Computed values

Task: estimate the r2SCAN meta-GGA result for tetragonal ZnRu4Hf5 (space group P4/mmm).
Answer: energy above the ground-state hull 8 meV per atom, atomisation energy per atom 6.58 eV atom⁻¹, density of states at the Fermi energy 0.15 per eV per atom, unrenormalised electronic heat capacity coefficient 3.6 mJ/(mol K²), theoretical density 13.29 g/cm^3 and ΔEf with SOC -0.741 eV atom⁻¹

Task: estimate the r²SCAN+rVV10 result for cubic ordered Hg0.125Cd0.875Te (space group F-43m).
Answer: equilibrium volume at room temperature 34.78 Å³/atom, crystal density (300 K) 5.99 g/cm^3, static-lattice bulk modulus 43 GPa, bulk modulus (0 K) 42 GPa, bulk modulus (300 K) 42 GPa and heat capacity Cp at room temperature 48.8 J/(mol K)

Task: estimate the r2SCAN meta-GGA result for tetragonal PtMnZr2 (space group P4/mmm).
Answer: energy above the ground-state hull 116 meV per atom, atomisation energy per atom 5.63 eV atom⁻¹, density of states at the Fermi energy 0.74 per eV per atom, unrenormalised electronic heat capacity coefficient 7.00 mJ/(mol K²), theoretical density 9.66 g/cm^3 and ΔEf with SOC -0.553 eV atom⁻¹

Q: What does PBEsol+DMFT give for orthorhombic NbAgSe3 (space group Cmcm)?
A: The electronic specific-heat coefficient γ is 0.950 mJ/(mol K²).

Q: What does r²SCAN+U give for triclinic Sr6MnInB6O18 (space group P-1)?
A: The isochoric molar heat capacity at 50 K is 93 J/(mol K), the isochoric molar heat capacity at 100 K is 253 J/(mol K), the isochoric molar heat capacity at 200 K is 438 J/(mol K), the isochoric molar heat capacity at 298 K is 541 J/(mol K), the isochoric molar heat capacity at 600 K is 691 J/(mol K) and the isochoric molar heat capacity at 1000 K is 752 J/(mol K).

Task: estimate the r²SCAN, quasi-harmonic to first order, at constant pressure, with the electrons' part, if any result for trigonal V2Mg4O9 (space group P-3c1).
Answer: r2SCAN isobaric heat capacity at room temperature 278 J/(mol K)

Q: What does r²SCAN+rVV10, quasi-harmonic to first order, at constant pressure, with the electrons' part, if any give for cubic NiS2 (space group Fd-3m)?
A: The r2SCAN isobaric heat capacity at room temperature is 65.7 J/(mol K).
In experiments on NiS2 (Pa-3), the heat capacity is 70.6 J/(mol K) (298 K).

Task: estimate the r2SCAN meta-GGA result for Ni3Cu4Zn (space group C2/m).
Answer: energy above the ground-state hull 39 meV per atom, atomisation energy per atom 3.90 eV atom⁻¹, density of states at the Fermi energy 0.55 per eV per atom, unrenormalised electronic heat capacity coefficient 10.40 mJ/(mol K²) and theoretical density 9.20 g/cm^3

Task: estimate the r2SCAN meta-GGA result for CoRhAs (space group P4/nmm).
Answer: energy above the ground-state hull 108 meV per atom, atomisation energy per atom 4.60 eV atom⁻¹, density of states at the Fermi energy 0.56 per eV per atom, unrenormalised electronic heat capacity coefficient 3.99 mJ/(mol K²) and theoretical density 10.03 g/cm^3

Q: What does r2SCAN meta-GGA give for orthorhombic Pt2Ru3Ta3 (space group Pmmm)?
A: The energy above the ground-state hull is 29 meV per atom, the atomisation energy per atom is 7.30 eV atom⁻¹, the density of states at the Fermi energy is 0.67 per eV per atom, the unrenormalised electronic heat capacity coefficient is 12.64 mJ/(mol K²), the theoretical density is 16.66 g/cm^3 and the ΔEf with SOC is -0.537 eV atom⁻¹.

Task: estimate the r²SCAN+rVV10 result for antifluorite Rb2Te (space group Fm-3m).
Answer: isochoric molar heat capacity at 50 K 54.9 J/(mol K), isochoric molar heat capacity at 100 K 68.7 J/(mol K), isochoric molar heat capacity at 200 K 73.2 J/(mol K), isochoric molar heat capacity at 298 K 74.1 J/(mol K), isochoric molar heat capacity at 600 K 74.7 J/(mol K) and isochoric molar heat capacity at 1000 K 74.7 J/(mol K)

Q: What does r2SCAN meta-GGA give for rhombohedral Al3Ru4Si (space group R-3m)?
A: The energy above the ground-state hull is 0.0 meV per atom, the atomisation energy per atom is 5.83 eV atom⁻¹, the density of states at the Fermi energy is 0.64 per eV per atom, the unrenormalised electronic heat capacity coefficient is 12.00 mJ/(mol K²) and the theoretical density is 8.22 g/cm^3.

Task: estimate the PBEsol+DMFT result for hexagonal NbS2 (space group P63/mmc).
Answer: electronic specific-heat coefficient γ 5.385 mJ/(mol K²)
In the lab, NbS2 (phase not stated) shows a Sommerfeld coefficient of 10.71 mJ/(mol K²).

Task: estimate the r2SCAN meta-GGA result for monoclinic OsRuCa2O6 (space group P21/m).
Answer: energy above the ground-state hull 23 meV per atom, atomisation energy per atom 5.60 eV atom⁻¹, density of states at the Fermi energy 0.11 per eV per atom, unrenormalised electronic heat capacity coefficient 2.7 mJ/(mol K²), theoretical density 6.77 g/cm^3 and ΔEf with SOC -2.043 eV atom⁻¹

Task: estimate the PET-OMAD-S (machine-learned potential) result for tetragonal Pd2PtTi (space group P4/mmm).
Answer: frequency of the lowest Γ-point optical mode (negative values denote imaginary frequencies) 123.8 cm⁻¹, average linear CTE at room temperature 11.12 ×10⁻⁶ K⁻¹, macroscopic Grüneisen parameter at room temperature 2.488, heat capacity Cp at room temperature 97.44 J/(mol K) and third-law entropy at 298.15 K 138.08 J/(mol K)

Q: What does DFT (PBEsol) give for orthorhombic PtRhMoW (space group Pmmm)?
A: The frequency of the lowest Γ-point optical mode (negative values denote imaginary frequencies) is 113.0 cm⁻¹, the average linear CTE at room temperature is 6.901 ×10⁻⁶ K⁻¹, the macroscopic Grüneisen parameter at room temperature is 2.381, the heat capacity Cp at room temperature is 98.16 J/(mol K) and the third-law entropy at 298.15 K is 136.12 J/(mol K).